DFT results

## Ba$_{2}$Pd$_{3}$AuSn$_{4}$ (space group P$\bar{4}$m2, No. 115)
r2SCAN results
plasma frequency: 4.26 eV
rms Fermi velocity: 5.84 ×10⁵ m/s
resistivity times mean free path: 16.7 ×10⁻¹⁶ Ω m²
lowest plasma frequency: 2.80 eV
highest plasma frequency: 4.83 eV
resistivity times mean free path along best axis: 12.8 ×10⁻¹⁶ Ω m²